Calculated properties

Hf2Ni2Zn3 in C2/m by GGA-PBEsol → unit cell volume (Z = 2) 204.7 Å³, volume per atom 14.62 Å³
TiCrAs2 in P-3m1 by GGA-PBEsol → unit cell volume 65.00 Å³, number of formula units Z 1
HfZr2 in P-6m2 by GGA-PBEsol → unit cell volume (Z = 1) 65.96 Å³
KTA (KTiO(AsO4)) by B3LYP → volume of the unit cell 961.3 Å³, number of atoms in the cell 64
hexagonal NiSe by rev-vdW-DF2 → conventional cell volume 61.09 Å³, number of formula units Z 2
Pt4Ni3PdAu4Ga4 in I4mm by HSE12s → volume of the conventional unit cell 462.5 Å³, number of formula units Z 2
TaHf2AlB8 in P6/mmm by r²SCAN → unit-cell volume 112.3 Å³, number of atoms in the cell 12
C12H10CuN4O4 in P21/c by r2SCAN+rVV10 → cell volume V (Z = 2) 598.3 Å³
Zr2Ru3Si in R-3m by r²SCAN → volume of the conventional unit cell (hexagonal axes, 18 atoms) 287.3 Å³, volume per atom 15.96 Å³
NaSi5 in P-421m by PET-OMat-S (machine-learned potential) → volume of the unit cell (12 atoms) 220.1 Å³, volume per atom 18.34 Å³
Bi2Ge2O7 in Fd-3m by PET-OMAD-S+D3(BJ) (machine-learned potential) → volume of the conventional unit cell 1034 Å³, number of formula units Z 8, volume per atom 11.75 Å³
Ga3Al2Sb5 in C2 by DFT-LDA → unit cell volume 560.5 Å³, number of formula units Z 2
Pd5InSb in P4/mmm by r²SCAN → cell volume V 121.0 Å³, number of formula units Z 1
Sr3Mg7In4 in C2/m by r²SCAN → unit cell volume (28 atoms) 780.1 Å³
LaBiMn2O6 in Cc by r2SCAN+U → unit cell volume 485.2 Å³, number of formula units Z 4
MnCrNbO6 in P312 by r2SCAN+rVV10 → volume of the unit cell 88.92 Å³, number of atoms in the cell 9